Simulation summary

[HSE06] B1 lithium bromide: highest vibrational frequency at Γ including longitudinal-transverse optical splitting = 331 cm-1, LO(Γ) frequency = 331 cm-1; vs experimental value: zone-centre LO phonon 325 cm⁻¹ (NaCl type, infrared reflectivity oscillator fit)
[RPBE] wurtzite gallium nitride: highest vibrational frequency at Γ including longitudinal-transverse optical splitting = 682 cm-1; vs experimental value: zone-centre LO phonon 734 cm⁻¹ (A1, Raman)
[r2SCAN+D4] rock-salt lithium hydride: highest vibrational frequency at Γ including longitudinal-transverse optical splitting = 1128 cm-1, LO(Γ) frequency = 1128 cm-1; vs experimental value: zone-centre LO phonon 1109 cm⁻¹ (7Li isotope, infrared reflectivity)